First-principles data

Crystal & Symmetry & Functional & Remark & Result \\
\hline
GaAlPN & I212121 & WC & - & volume of the unit cell (Z = 4) 242.7 Å³ \\
orthorhombic SnWO5 (tin tungsten oxide) & Amm2 & MACE-MPA-0 (machine-learned potential) & - & volume of the unit cell 202.9 Å³; number of formula units Z 2 \\
trigonal intermetallic Pd2CuSn & P3m1 & PET-OMat-S (machine-learned potential) & - & volume of the unit cell (Z = 1) 67.89 Å³ \\
BiTiS3 & Pnma & r²SCAN+rVV10 & - & volume of the unit cell (20 atoms) 427.0 Å³ \\
monoclinic Tl2ThBr6 (thallium thorium bromide) & P2_1/c & r²SCAN+rVV10 & - & volume of the unit cell (18 atoms) 637.7 Å³ \\
trigonal SiSe2 & P-3m1 & rVV10 & - & volume of the unit cell 66.93 Å³; number of atoms in the cell 3; volume per atom 22.31 Å³ \\
Ni2CuIn & I4/mmm & GGA-PBEsol & - & volume of the unit cell (Z = 2) 102.0 Å³; volume per atom 12.75 Å³ \\
orthorhombic PbAl2S4 (lead aluminum sulfide) & Cccm & r²SCAN+rVV10 & - & volume of the unit cell 642.6 Å³; number of formula units Z 4 \\
MnTe & F-43m & HSE & - & volume of the unit cell 264.5 Å³; number of formula units Z 4 \\
In5PAs4 & R3m & GFN1-xTB (tight binding) & - & volume of the unit cell (hexagonal axes) 832.7 Å³; number of formula units Z 3 \\
tetragonal Li4Ti2SiGeO10 & P-4m2 & GGA-PBE & - & volume of the unit cell (18 atoms) 195.2 Å³ \\
tetragonal CaPd3P (calcium palladium phosphide) & P4/nmm & r²SCAN & - & volume of the unit cell (Z = 2) 176.1 Å³; volume per atom 17.61 Å³ \\
CoFe & Cmmm & GGA-PBEsol & - & volume of the unit cell (4 atoms) 43.79 Å³ \\
orthorhombic intermetallic ScFe6Ga6 & Immm & PET-OMat-S (machine-learned potential) & - & volume of the unit cell (26 atoms) 361.9 Å³ \\
Ti3Co3GeSi2 & P-62m & GGA-PBE & - & volume of the unit cell (Z = 1) 119.3 Å³ \\
In4CN2O & I-42m & mBEEF & - & volume of the unit cell (16 atoms) 258.0 Å³ \\
LiSrAlF6 (LiSAF) & - & SevenNet-0 (machine-learned potential) & - & volume of the unit cell (Z = 2) 238.9 Å³ \\
trigonal Cu2SSe & P3m1 & DFT-LDA & - & volume of the unit cell (12 atoms) 206.6 Å³ \\
cubic Li2CdSi (lithium cadmium silicide) & F-43m & r²SCAN+rVV10 & - & volume of the unit cell 253.0 Å³; number of atoms in the cell 16 \\
rhombohedral SrCP2 & R-3m & r²SCAN & - & volume of the unit cell (hexagonal axes) 370.0 Å³; number of atoms in the cell 12 \\
NiCu5 & C2/m & EAM (force field) & - & volume of the unit cell 140.2 Å³; number of atoms in the cell 12; volume per atom 11.68 Å³ \\
monoclinic V2Se3 (vanadium selenide) & C2/m & r²SCAN+rVV10 & - & volume of the unit cell (Z = 4) 404.0 Å³ \\
Te & Pmma & GGA-PBE & - & volume of the unit cell 130.4 Å³; number of atoms in the cell 4; volume per atom 32.59 Å³ \\
rhombohedral InS (indium sulfide) & R3m & r²SCAN+rVV10 & - & volume of the unit cell (hexagonal axes, Z = 6) 315.8 Å³ \\
rhombohedral In3Ga2Sb5 (indium gallium antimonide) & R3m & GGA-PBEsol & - & volume of the unit cell (hexagonal axes, 30 atoms) 966.6 Å³ \\
monoclinic Sc(SO4)Br & C2/c & r²SCAN+rVV10 & - & volume of the unit cell (28 atoms) 452.5 Å³ \\
cubic Rb3PTe4 & I-43m & GGA-PBEsol & - & volume of the unit cell 642.1 Å³; number of formula units Z 2 \\
trigonal Ti4TaCrGe4 (titanium tantalum chromium germanide) & P3m1 & HSE & doubtful & volume of the unit cell (10 atoms) 184.0 Å³; volume per atom 18.40 Å³ \\
Ba3HfTi2O9 & Amm2 & GGA-PBEsol & - & volume of the unit cell 400.0 Å³; number of atoms in the cell 30 \\
Zr2ZnIn & Pmmm & GGA-PBEsol & - & volume of the unit cell (Z = 1) 77.78 Å³ \\
Ta8Hg & I4/mmm & optPBE-vdW & - & volume of the unit cell 335.3 Å³; number of atoms in the cell 18 \\
tetragonal MgYPtGe2 (magnesium yttrium platinum germanide) & I-4m2 & PET-OMat-S (machine-learned potential) & - & volume of the unit cell (Z = 2) 190.3 Å³ \\